## tetragonal NbAu$_{4}$ intermetallic (I4/mmm, No. 139), (101)-oriented surface, film thickness 11.4 Å
SOGGA results
electronic density of states near the Fermi level (within about 0.2 eV): 0.600 states/eV per atom

## rhombohedral Cs$_{3}$Na$_{3}$CdBr$_{8}$ (cesium sodium cadmium bromide) (R$\bar{3}$m, No. 166)
r²SCAN+rVV10 results
ΔE$_{f}$: -1.71 eV per atom

## orthorhombic BaSn$_{2}$O$_{3}$ (barium tin oxide) (Imma, No. 74)
HSE06 + SOC results
intrinsic a-axis conductivity per unit relaxation time (σ$_{a}$/τ) at T = 600 K: 5.3e-05 ×10¹⁸ per Ω m s
intrinsic a-axis conductivity per unit relaxation time (σ$_{a}$/τ) at T = 900 K: 0.0059 ×10¹⁸ per Ω m s
b-axis electrical conductivity per relaxation time σ/τ of the undoped material at 600 K: 2.3e-05 ×10¹⁸ per Ω m s
b-axis electrical conductivity per relaxation time σ/τ of the undoped material at 900 K: 0.0028 ×10¹⁸ per Ω m s
σ$_{cc}$/τ at zero doping and T = 600 K: 1.8e-05 ×10¹⁸ per Ω m s
σ$_{cc}$/τ at zero doping and T = 900 K: 0.0020 ×10¹⁸ per Ω m s

## rhombohedral NaTl$_{2}$Sc$_{3}$F$_{12}$ (sodium thallium scandium fluoride) (R$\bar{3}$m, No. 166)
HSE06 results
theoretical minimum direct band gap: 6.62 eV
theoretical band gap including spin-orbit coupling: 6.30 eV
theoretical direct band gap with SOC: 6.40 eV

## orthorhombic ScZnAl intermetallic (Immm, No. 71)
r2SCAN results
real part of the dielectric function at 633 nm: -1.0
imaginary relative permittivity (2nk) at 633 nm: 13

## orthorhombic Ba$_{2}$GaPuS$_{5}$ (barium gallium plutonium sulfide) (Cmc2$_{1}$, No. 36)
r²SCAN+rVV10 results
ΔE$_{hull}$: 25 meV atom⁻¹
E$_{coh}$ per atom: 4.91 eV per atom
calculated density: 5.22 g/cm3
formation enthalpy with spin-orbit coupling: -1.954 eV per atom

## monoclinic Na1 O2 Sb1 (C2/c, No. 15)
r²SCAN shifted to the HSE06 gap results
n$_{∞}$: 2.04
high-frequency dielectric constant ε$_{∞}$: 4.16
refractive index at 589 nm: 2.14
long-wavelength birefringence: 0.177
birefringence at 589 nm: 0.235
direct-transition absorption onset at α = 1 × 10⁴ cm⁻¹: 2.74 eV

## triclinic Pd$_{4}$Ge (palladium germanide) (P$\bar{1}$, No. 2)
r2SCAN results
calculated density: 11.08 g/cm3
signed distance to the hull of all other phases (positive above): 25 meV atom⁻¹
E$_{coh}$ per atom: 4.39 eV per atom
N(E$_{F}$): 0.47 per eV per atom

## tetragonal Tl$_{2}$NiCl$_{5}$ (thallium nickel chloride) (P4/mmm, No. 123)
r²SCAN+U+rVV10 results
ΔE$_{hull}$: 153 meV atom⁻¹
calculated density: 4.99 g/cm3
formation enthalpy with spin-orbit coupling: -0.863 eV per atom

## ScZnPO (P4/nmm)
AM05 results
average volume per atom: 14.2 Å3/atom

## orthorhombic Sc$_{2}$CoIrGa$_{4}$ intermetallic (Amm2, No. 38)
r2SCAN results
first-neighbor distance r(Co–Ga): 2.44 Å
first-neighbor distance r(Ir–Ga): 2.53 Å
first-neighbor distance r(Sc–Co): 2.67 Å
first-neighbor distance r(Sc–Ir): 2.72 Å

## orthorhombic YZn$_{3}$Cu$_{2}$ intermetallic (Cmmm, No. 65)
HSE06 results
lowest Γ-point phonon frequency excluding acoustic modes (imaginary reported as negative): 64.64 cm^-1

## tetragonal As1 Be4 Na4 P3 (I4mm, No. 107), pressure: 3 GPa
GW (G0W0@r²SCAN) results
theoretical band gap E$_{g}$: 2.53 eV

## glassy Se$_{43}$Ge$_{28}$Te$_{24}$Sb$_{5}$
r²SCAN+rVV10 results
remark: a learned potential made the glass
Born effective charge averaged over Ge atoms: 2.34 e
Born effective charge averaged over Sb atoms: 2.61 e
Born effective charge averaged over Se atoms: -1.47 e
Born effective charge averaged over Te atoms: -0.60 e

## Li2AgVS4 (P-42m)
r²SCAN+rVV10 shifted to the HSE06 gap results
theoretical absorption onset relative to the band gap: 0.46 eV
direct-transition absorption onset at α = 10 × 10⁴ cm⁻¹: 2.87 eV
direct absorption coefficient at 589 nm: 0.00 per μm
maximum theoretical PV efficiency for a 0.5-micrometer-thick absorber (direct absorption only): 6.2 %

## monoclinic K$_{3}$PaSn$_{2}$S$_{6}$ (potassium protactinium tin sulfide) (C2/m, No. 12), substitutional In impurity at the Sn site (InSn)
r²SCAN+rVV10 with HSE06 band edges results
emission FWHM at 300 K for electron capture in charge state 0: 0.38 eV

## Fr3Te2Se2 (P-1)
r²SCAN+rVV10 results
zz component of the Te electric-field-gradient tensor in its principal axis system: 74.6 ×10²¹ V/m²
Te quadrupolar asymmetry parameter η$_{Q}$: 0.59
zz component of the Se electric-field-gradient tensor in its principal axis system: 55.1 ×10²¹ V/m²
Se quadrupolar asymmetry parameter η$_{Q}$: 0.28

## TlMgF$_{3}$ fluoroperovskite
r²SCAN+U, scaled to measurement results
r2SCAN+U-derived photon energy of Mn(II) emission: 2.17 eV

## rhombohedral Rb$_{4}$AgPu$_{3}$S$_{8}$ (rubidium silver plutonium sulfide) (R$\bar{3}$m, No. 166)
HSE06 results
theoretical single-spin-channel band gap: 3.23 eV

## orthorhombic Ba$_{2}$ZnP$_{2}$ (barium zinc phosphide) (Ibam, No. 72)
r²SCAN+rVV10 results
remark: without LO-TO splitting
top zone-centre optical mode: 277 cm^-1

## Ag3Rh(PO4)2 (C2/m)
r2SCAN results
effective hole mass parallel to b: 2.0 m₀
hole effective mass along the a axis: 2.1 m₀
out-of-plane hole effective mass (⊥ ab): 41 m₀

## tetragonal ZrNb$_{4}$Ir$_{5}$ intermetallic (P4/mmm, No. 123)
r2SCAN results
remark: metallic, and in good metals electrons carry most of the heat
Pugh's ratio B/G: 2.72
v$_{l}$: 5.14 km/s
transverse acoustic velocity: 2.55 km/s
mean acoustic wave velocity: 2.86 km/s
Debye temperature (Θ$_{D}$): 337 K
theoretical minimum κ$_{L}$: 0.89 W m⁻¹ K⁻¹

## Ba2MoO3F4 (Cc)
r2SCAN results
remark: signs depend on the cell's orientation
Pockels coefficient r$_{13}$: 4.51 pm/V
Pockels coefficient r$_{11}$: -3.97 pm/V
Pockels coefficient r$_{42}$: 1.97 pm/V
Pockels coefficient r$_{62}$: -0.57 pm/V

## tetragonal Ag2 As1 Rb1 S4 (I$\bar{4}$2m, No. 121)
r2SCAN results
optical dielectric constant calculated with r2SCAN: 5.74

## ErRhIn (P-62m)
r2SCAN results
number of electrons in occupied 5p states per In atom: 2.1
E$_{F}$-referenced center of mass of the occupied In 5p partial DOS: -2.73 eV

## rhombohedral Ba$_{6}$Sr$_{8}$Ir intermetallic (R$\bar{3}$, No. 148)
r2SCAN results
Ba quadrupolar asymmetry parameter η$_{Q}$: 0.80

## orthorhombic Ca$_{3}$Ru intermetallic (Pnma, No. 62)
r2SCAN results
mean Ca Bader volume: 18.5 Å³
mean Ru Bader volume: 59.3 Å³

## monoclinic HgCd$_{2}$Se$_{3}$ (mercury cadmium selenide) (Cc, No. 9), Se on the Cd site (SeCd), 4a site at (0.5, 0.08, 0.5)
r²SCAN+rVV10 with HSE06 band edges results
remark: further charges may be stable
zero-phonon line energy E$_{ZPL}$ for capture of an electron by the defect with charge +1: 0.50 eV
relaxation energy for electron capture in charge state +1: 0.46 eV
avg. phonon energy (e⁻ capture at q = +1): 18 meV
configuration-coordinate crossing-point barrier for electron capture by the +1 charge state: 0.00 eV

## rutile SnO$_{2}$ (P4$_{2}$/mnm, No. 136), vacancy–H complex (V$_{\mathrm{Sn}}$–H$_{\mathrm{i}}$)
HSE06 results
remark: the host may rearrange around v_Sn–H_i(0); v_Sn–H_i can rearrange into a lower defect
(0/-2) level relative to the valence band maximum: 1.89 eV
(0/-2) level's depth below the conduction band minimum: 0.95 eV

## NiAs-type CoSb (P63/mmc)
r2SCAN results
calculated density: 8.96 g/cm3
N(E$_{F}$): 0.489 per eV per atom
observed: density 8.8 g/cm³

## monoclinic Na$_{2}$NiRh$_{2}$Se$_{6}$ (sodium nickel rhodium selenide) (C2/m, No. 12)
r2SCAN results
modulus of the nickel nuclear quadrupole coupling e²Qq/h: 7.55 MHz
highest NQR transition frequency for Ni: 4.28 MHz
zz component of the Rh electric-field-gradient tensor in its principal axis system: 3.59 ×10²¹ V/m²
Rh quadrupolar asymmetry parameter η$_{Q}$: 0.35

## tetragonal Hf$_{2}$Co$_{2}$Sn intermetallic (P4/mbm, No. 127), Mössbauer hyperfine parameters of 119Sn
r2SCAN results
isomer shift at Sn nuclei (CaSnO$_{3}$ or SnO$_{2}$ standard): 1.46 mm/s
QS(Sn): -0.89 mm/s
zz component of the Sn electric-field-gradient tensor in its principal axis system: 10.8 ×10²¹ V/m²
Sn quadrupolar asymmetry parameter η$_{Q}$: 0.00